| compound | symmetry | method | real part of the relative permittivity at 633 nm | Im(ε) at 633 nm |
|---|---|---|---|---|
| Hf6ZnGa2 | P-62m | r2SCAN | 0.48 | 25 |
| Ca2Ir3PdAs4 | P-4m2 | r2SCAN | -5.1 | 9.9 |